compound & symmetry & system & functional & remark & result \\
\hline
Zr$_{4}$IrGa & I422 & - & r2SCAN meta-GGA & - & atomic volume 20.1 Å³ per atom \\
LiTi$_{3}$N$_{4}$ & Cmmm & - & r2SCAN meta-GGA & - & energy width ΔE of the hyperbolic window 0.15 eV; interband ε$_{2}$ averaged over 800–2500 nm 0.95 \\
Er$_{5}$Ni$_{3}$Al$_{3}$Ge$_{4}$ & Pmmn & - & r2SCAN meta-GGA & - & imaginary part of the interband dielectric function at 3 eV 16; imaginary part of the interband dielectric function at 5 eV 10 \\
ordered Cd$_{0.5}$Zn$_{0.5}$Te & Pmm2 & - & PET-OMat-S (machine-learned potential) & - & atomic volume 32.8 Å³ per atom \\
La$_{8}$Bi$_{3}$Te$_{4}$Se & R$\bar{3}$m & W at the Bi position, substituted fraction x = 1/6 & DFT (PBEsol) & - & average DOS within approximately ±0.4 eV of the Fermi level 0.515 states/eV per atom \\
C$_{8}$H$_{8}$FNO$_{2}$ & P2$_{1}$/c & - & r2SCAN+rVV10 & - & number of 2p electrons per carbon atom in filled states 2.6; centroid of the occupied C 2p PDOS (E$_{VBM}$ = 0) -4.62 eV; number of 1s electrons per hydrogen atom in filled states 0.6; centroid of the occupied H 1s PDOS (E$_{VBM}$ = 0) -5.90 eV; number of 2p electrons per oxygen atom in filled states 4.7; centroid of the occupied O 2p PDOS (E$_{VBM}$ = 0) -2.67 eV \\
Cs$_{2}$MnP$_{2}$O$_{7}$ & Pnma & - & r2SCAN+U & - & enthalpy of formation -2.53 eV atom⁻¹ \\
Mg$_{7}$NiSi$_{4}$O$_{16}$ & P$\bar{1}$ & temperature: 600 K & r2SCAN+U & - & median group velocity of heat-carrying phonons along the direction of highest thermal conductivity 3.4 km s⁻¹; median relaxation time of heat-carrying phonons along the highest-κ direction 2.5 ps \\
ScNbCo$_{2}$Bi$_{2}$(001) surface & Pmn2$_{1}$ & Co termination above NbBi, from the bulk band edges & HSE06 hybrid DFT & - & surface ionisation energy 3.89 eV \\
Li2ZnBr2I2 & P1 & - & r2SCAN meta-GGA & - & bulk modulus 14 GPa \\
Nb2B3 & Imm2 & - & PET-OMat-S (machine-learned potential) & - & enthalpy of formation -0.54 eV atom⁻¹ \\
Pt$_{4}$Pd$_{3}$Al & I4/mmm & - & r2SCAN meta-GGA & - & unit-cell edge length a 3.905 Å; lattice constant c 15.58 Å; density 15.76 g/cm^3; average nearest-neighbor distance ⟨d$_{NN}$⟩ 2.722 Å \\
EuRhH$_{5}$ & P2$_{1}$2$_{1}$2$_{1}$ & - & r2SCAN meta-GGA & - & μ_Eu 6.60 μB; μ_Rh 0.05 μB \\
InTi$_{4}$NiSe$_{8}$ & F$\bar{4}$3m & - & DFT (PBEsol) & - & average DOS within approximately ±0.4 eV of the Fermi level 0.624 states/eV per atom; near-E$_{F}$ spin polarization 28.37 %; G$_{VRH}$ 29.14 GPa; VRH-averaged elastic modulus E 78.61 GPa; elastic stiffness constant C$_{11}$ 117.0 GPa; elastic stiffness constant C$_{12}$ 71.27 GPa \\
Cu(BF$_{4}$)$_{2}$ (copper(II) tetrafluoroborate) & C2/m & - & HSE06 hybrid DFT & - & maximum absolute local magnetic moment on Cu (atomic-sphere integration) 0.84 μB \\
rooseveltite (bismuth arsenate) & - & Si at the As position, at the defect's most favorable μ limit & r2SCAN with HSE06 band edges & further charges may be stable & ΔH$_{f}$ (E$_{F}$ = E$_{VBM}$ + E$_{g}$/2) 0.36 eV \\